| Crystal | Symmetry | Case | Theory | Result |
|---|---|---|---|---|
| Pd4 Si3 Sn1 Sr2 | No. 115 | Mössbauer hyperfine parameters of 119Sn | r²SCAN | δ_IS (Sn, rel. to CaSnO3 or SnO2) 1.83 mm/s; ΔE_Q(Sn) 1.53 mm/s; V_zz(Sn) -18.4 ×10²¹ V/m²; η_Q(Sn) 0.00 |
| La2 Mn1 O6 Sn1 | No. 148 | Mössbauer hyperfine parameters of 119Sn | r²SCAN | δ_IS (Sn, rel. to CaSnO3 or SnO2) 0.20 mm/s; ΔE_Q(Sn) -0.10 mm/s; V_zz(Sn) 1.24 ×10²¹ V/m²; η_Q(Sn) 0.01 |
| Sn1 Sr2 Te4 | No. 40 | Mössbauer hyperfine parameters of 119Sn | r2SCAN+rVV10 | δ_IS (Sn, rel. to CaSnO3 or SnO2) 1.83 mm/s; ΔE_Q(Sn) -0.26 mm/s; V_zz(Sn) 3.08 ×10²¹ V/m²; η_Q(Sn) 0.09 |
| In2 O5 Sn1 | No. 63 | Mössbauer hyperfine parameters of 119Sn | r²SCAN | δ_IS (Sn, rel. to CaSnO3 or SnO2) 0.16 mm/s; ΔE_Q(Sn) -0.87 mm/s; V_zz(Sn) 10.1 ×10²¹ V/m²; η_Q(Sn) 0.44 |
| As4 Ge1 Hg2 Sn1 | No. 82 | Mössbauer hyperfine parameters of 119Sn | r2SCAN+rVV10 | δ_IS (Sn, rel. to CaSnO3 or SnO2) 1.88 mm/s; ΔE_Q(Sn) 0.04 mm/s; η_Q(Sn) 0.00 |
| Ca2 I6 Sn1 | No. 162 | Mössbauer hyperfine parameters of 119Sn | r2SCAN+rVV10 | δ_IS (Sn, rel. to CaSnO3 or SnO2) 4.06 mm/s; ΔE_Q(Sn) -0.03 mm/s; V_zz(Sn) 0.33 ×10²¹ V/m²; η_Q(Sn) 0.00 |
| Ru1 Sc1 Sn4 | No. 140 | Mössbauer hyperfine parameters of 119Sn | r²SCAN | δ_IS (Sn, rel. to CaSnO3 or SnO2) 2.12 mm/s; ΔE_Q(Sn) 0.91 mm/s; V_zz(Sn) -10.9 ×10²¹ V/m²; η_Q(Sn) 0.25 |
| Ba1 S2 Sn1 | No. 6 | Mössbauer hyperfine parameters of 119Sn | r2SCAN+rVV10 | δ_IS (Sn, rel. to CaSnO3 or SnO2) 2.93 mm/s; ΔE_Q(Sn) 1.91 mm/s; V_zz(Sn) -23.0 ×10²¹ V/m²; η_Q(Sn) 0.17 |
| La6SnSb | P4/mmm | 119Sn Mössbauer spectrum | r²SCAN | δ_IS (Sn, rel. to CaSnO3 or SnO2) 1.75 mm/s; ΔE_Q(Sn) -0.03 mm/s; V_zz(Sn) 0.32 ×10²¹ V/m²; η_Q(Sn) 0.00 |
| Sn1 Ti5 | No. 65 | Mössbauer hyperfine parameters of 119Sn | r²SCAN | δ_IS (Sn, rel. to CaSnO3 or SnO2) 1.54 mm/s; ΔE_Q(Sn) -0.25 mm/s; V_zz(Sn) 3.04 ×10²¹ V/m²; η_Q(Sn) 0.02 |
| Ge1 Nb8 Sn2 | No. 12 | Mössbauer hyperfine parameters of 119Sn | r²SCAN | δ_IS (Sn, rel. to CaSnO3 or SnO2) 1.49 mm/s; ΔE_Q(Sn) -0.15 mm/s; V_zz(Sn) 1.73 ×10²¹ V/m²; η_Q(Sn) 0.40 |
| Ba2 Ga3 Sn1 | No. 69 | Mössbauer hyperfine parameters of 119Sn | r²SCAN | δ_IS (Sn, rel. to CaSnO3 or SnO2) 1.87 mm/s; ΔE_Q(Sn) 0.92 mm/s; V_zz(Sn) -11.0 ×10²¹ V/m²; η_Q(Sn) 0.15 |